Within r2SCAN+rVV10, orthorhombic VSnAs$_2$ in Pmmn is found to have a total magnetic moment of 0.00 μB per formula unit.

Within r2SCAN, hexagonal Ti$_3$(CN$_2$)$_4$ in P6$_3$/mmc (remark: the magnetic order is undecided) is found to have a total magnetic moment of 0.00 μB per formula unit.